Simulation summary

According to r²SCAN, hexagonal Hf3N4Na (P6_3/mmc) has a total magnetic moment per formula unit of 0.00 μB.
At the r²SCAN level, tetragonal CaFeGe2Rh (I-4m2) shows a total magnetic moment per formula unit of 0.00 μB.
According to GGA-PBEsol, Ni4N (Pm-3m) has a total magnetic moment per formula unit of 1.43 μB.
At the r²SCAN level, monoclinic Hg3SeTe2 (C2) shows a total magnetic moment per formula unit of 0.00 μB.